Computed values

Task: estimate the MACE-MPA-0 (machine-learned potential) result for FeCo3Pt3 (Cm).
Answer: unit cell volume 187.4 Å³, number of formula units Z 2 and volume per atom 13.38 Å³

Task: estimate the DFT-PBEsol result for Cr4C5 (I4/m, #87).
Answer: unit cell volume 154.1 Å³ and number of formula units Z 2

Task: estimate the r2SCAN+rVV10 result for MgGaAt5 (P2_1/m, #11).
Answer: unit cell volume (42 atoms) 1707 Å³

Task: estimate the PET-OMAD-S (machine-learned potential) result for W3Si4 (I4/mmm, #139).
Answer: unit cell volume (Z = 2) 191.5 Å³ and volume per atom 13.68 Å³